Calculated properties

Co3ZnC (Pm-3m) was studied in r2SCAN meta-GGA, where its magnetic moment equals 0.0 μB per atom.

OsCuKBr₆ (#149) was studied in HSE06 hybrid DFT, where its computed least direct gap equals 0.72 eV.